At the r²SCAN shifted to the HSE06 gap level, tetragonal Sr₂ZrTiO₆ (P4mm, #99) shows a refractive index perpendicular to the c axis at 589 nm of 2.12 and a refractive index n in the crystallographic c direction at λ = 589 nm of 2.11.